When Cs2MgMnCl6 [Fm-3m] is calculated with r²SCAN+U, the net magnetic moment is 0.00 μB/formula unit.